First-principles data

1. monoclinic NbPt8Ga2 (C2/m): r²SCAN CIE L* 82, a* value -1, CIELAB b* 0.00, chroma in the CIE L*a*b* colour space 1
2. 4H-SiC (P63mc), C on Si's site next to interstitial N: HSE (remark: C_Si–N_i(-1) can rearrange into a lower defect; C_Si–N_i can rearrange into a lower defect) μ_spin(q = -1) 0 μ_B
3. orthorhombic Mn2FePd (Pmm2), 4 GPa: PET-OMat-S (machine-learned potential) lowest Γ-point phonon frequency excluding acoustic modes (imaginary reported as negative) 126.7 cm⁻¹
4. TaN(11-20) (P-62m) on top of TiO2(100) (P42/mnm): r2SCAN+rVV10 minimum interfacial distance 1.99 Å
5. hexagonal GaN(11-20) on top of rhombohedral MnTiO3(01-12): r2SCAN+rVV10 work of separation 2.56 J/m², minimum interfacial distance 1.89 Å, interfacial dipole 0.448 eV
6. cubic Ca2CrNbO6 (Fm-3m): r2SCAN + SOC MAE -0.011 meV per magnetic atom
7. Ca2HfTiP4 (P2/m): r²SCAN elastic modulus c46 22.8 GPa
8. tetragonal ZrNi2Pt (I-4m2): r²SCAN E_f -0.6 eV atom⁻¹
9. Nb2SiC (P63/mmc): r²SCAN reflectivity (450 nm) 49 %, reflectivity (550 nm) 55 %, reflectivity (633 nm) 62 %, reflectivity (650 nm) 61 %
10. tetragonal Sr2Pd3CuBi4 (P-4m2): r²SCAN DOS within ~0.2 eV of EF 0.425 states/eV per atom
11. rhombohedral ordered Ba0.5Sr0.5SO4 (R-3): MACE-MPA-0+D3(BJ) (machine-learned potential) atomic volume 15 A^3/atom
12. Zr3Ti2Au3 (P63/mcm): r²SCAN unsigned on-site spin magnetic moment (Zr, w/ SOC) 0.18 μ_B, unsigned on-site spin magnetic moment (Ti, w/ SOC) 0.32 μ_B, total ms (with SOC) 1.85 μB per formula unit
13. hexagonal CsGaTe2 (P63mc): r2SCANh calculated band gap 1.8 eV
14. orthorhombic Y2S2Se (Immm): PET-OMAD-S (machine-learned potential) arithmetic mean of the Voigt and Reuss shear moduli 25.88 GPa, Young's modulus (Voigt–Reuss–Hill average) 66.83 GPa, ν_VRH 0.291, polycrystalline longitudinal elastic wave velocity vl 4.688 km s⁻¹, speed of sound (shear waves, polycrystal) 2.544 km s⁻¹, Debye temperature (elastic) 282.9 K
15. monoclinic CuZn3W4O16 (P2): r²SCAN (remark: has imaginary modes; without LO-TO splitting) ω_max(Γ) 894 cm⁻¹
16. VWFe2 (P4/mmm): r²SCAN net magnetic moment μ 0.8 μB per atom
17. tetragonal Y4CuAl3 (P4/mmm): r²SCAN mean Bader basin volume V_Bader of Y 17.5 Å³, mean Bader basin volume V_Bader of Cu 24.5 Å³, mean Bader basin volume V_Bader of Al 29.5 Å³
18. MoSi2-type Au2Al (I4/mmm), +0.5% biaxial strain in the (001) plane: HSE lowest Γ-point phonon frequency excluding acoustic modes (imaginary reported as negative) 87.30 cm⁻¹
19. SmMnSbO (P4/nmm), at 300 K: r²SCAN median velocity of phonons carrying heat along the worst-conducting direction 1.5 km s⁻¹, median heat-carrier lifetime in the least thermally conductive direction 45 ps
20. tetragonal Pd5Ag2Sn (I4/mmm): r²SCAN modulus of rigidity 49 GPa, modulus of elasticity 132 GPa
21. C18H16O3 (P-1): r2SCAN+rVV10 mean Bader basin volume V_Bader of C 10.1 Å³, mean Bader basin volume V_Bader of H 6.2 Å³, mean Bader basin volume V_Bader of O 16.6 Å³
22. orthorhombic Ta3W (Cmcm), (010) surface plane, top layer Ta3W, then Ta3W: r²SCAN outward relaxation of surface W atoms relative to the slab center -0.17 Å, outward relaxation of surface Ta atoms relative to the slab center -0.06 Å
23. β-AlxIn1−xGaO3 (x = 0.75)/β-Al1.5In0.25Ga0.25O3 heterojunction, pseudomorphic on β-Al1.25Ga0.75O3(010): a dielectric-dependent hybrid + SOC conduction band step from β-Al0.75In0.25GaO3 to β-Al1.5In0.25Ga0.25O3 0.505 eV, calculated band gap Eg of β-Al0.75In0.25GaO3 5.68 eV, calculated band gap Eg of β-Al1.5In0.25Ga0.25O3 6.44 eV
24. monoclinic Tl2Pb3Br8 (C2/m): r2SCAN+rVV10 distance to the convex hull 69 meV/atom, cohesive energy Ec 2.97 eV atom⁻¹, ρ 5.51 g cm⁻³, spin-orbit-corrected formation energy per atom -0.884 eV atom⁻¹